Compound	Space group	Theory	Result
VNbS4	Cmmm	GGA-PBEsol	unit cell volume 218.8 Å³; number of atoms in the cell 12
Hf1 Mo2 Se5 Te1	Cm	r2SCAN+rVV10	unit cell volume (Z = 2) 420.0 Å³; volume per atom 23.33 Å³
Nb2 O10 Zr3	C2/m	r²SCAN	unit cell volume (30 atoms) 321.2 Å³
Al1 Ga3 P4	P3m1	PET-OMat-S (machine-learned potential)	unit cell volume 167.2 Å³; number of formula units Z 1
As1 La2 Sn1	R-3m	r²SCAN	unit cell volume (hexagonal axes) 389.4 Å³; number of formula units Z 3
Al1 As1 C1 W1	P3m1	GGA-PBEsol	unit cell volume (Z = 1) 63.45 Å³
Pd1 Ru1 Sc2	P4/mmm	r²SCAN	unit cell volume 67.91 Å³; number of atoms in the cell 4; volume per atom 16.98 Å³
BaY2ZnO5	Pnma	r²SCAN	unit cell volume (36 atoms) 497.9 Å³
half-Heusler MgCuBi	F-43m	GGA-PBEsol	unit cell volume 254.4 Å³; number of formula units Z 4
KLaZrTiO6	F-43m	GGA-PBEsol	unit cell volume 512.5 Å³; number of formula units Z 4
face-centered cubic Mg	-	MEAM (force field)	unit cell volume 92.79 Å³; number of atoms in the cell 4
cubic perovskite SrHfO3	-	r²SCAN	unit cell volume 69.21 Å³; number of atoms in the cell 5
Co2 O8 Zn5	Cm	r2SCAN+U	unit cell volume (30 atoms) 338.7 Å³
Ge1 Te2 Y3	P-3m1	PET-OMAD-S (machine-learned potential)	unit cell volume (6 atoms) 162.1 Å³
N2 S2 Sc1 Zr2	R-3m	rev-vdW-DF2	unit cell volume (hexagonal axes) 327.8 Å³; number of formula units Z 3
Mo2 Ti2 V1	R-3m	MACE-MPA-0 (machine-learned potential)	unit cell volume (hexagonal axes, 15 atoms) 233.5 Å³
trirutile-type LiV2F6	-	r2SCAN+U	unit cell volume (18 atoms) 202.0 Å³
ScCoRu	P4122	r²SCAN	unit cell volume (Z = 4) 179.5 Å³
Eu1 Se2	I4/mcm	rVV10	unit cell volume 316.7 Å³; number of atoms in the cell 12
Ag3 Ga5	Amm2	PET-OMat-S (machine-learned potential)	unit cell volume 289.5 Å³; number of atoms in the cell 16; volume per atom 18.09 Å³
Cd5 Hg1 Mg4 Te10	C222	r²SCAN	unit cell volume 1387 Å³; number of atoms in the cell 40; volume per atom 34.68 Å³
corundum-type In2O3	R-3c	GGA-PBE	unit cell volume (hexagonal axes) 398.3 Å³; number of formula units Z 6
MoPt4	R-3m	GGA-PBEsol	unit cell volume (hexagonal axes, Z = 3) 225.3 Å³; volume per atom 15.02 Å³
Cd1 F12 Pd3 Rb2	C2/m	r²SCAN	unit cell volume 621.0 Å³; number of formula units Z 2; volume per atom 17.25 Å³